Calculated properties

V2Te (space group P4/nmm, tetragonal) by DFT (LDA) → unit cell volume (Z = 2) 102.6 Å³
Ti2InN (space group P63/mmc) by SG4 → unit cell volume 112.3 Å³, number of atoms in the cell 8
Pb2SiO4 (space group I4/mmm) by SevenNet-l3i5 (machine-learned potential) → unit cell volume (Z = 2) 192.1 Å³
Sc4FeRuPd2 (space group P4/mmm, tetragonal) by DFT-r2SCAN → unit cell volume 133.8 Å³, number of atoms in the cell 8